## Ba0.5Sr0.5Hf0.25Ge0.75O3–LaxBi1−xScO3 (x = 0.5) heterointerface, coherently strained to (001)-oriented La0.5Bi0.5ScO3
a dielectric-dependent hybrid+SOC results
valence band lineup (Ba0.5Sr0.5Hf0.25Ge0.75O3 measured from La0.5Bi0.5ScO3): -0.954 eV
calculated band gap E_g of Ba0.5Sr0.5Hf0.25Ge0.75O3: 3.652 eV
calculated band gap E_g of La0.5Bi0.5ScO3: 3.841 eV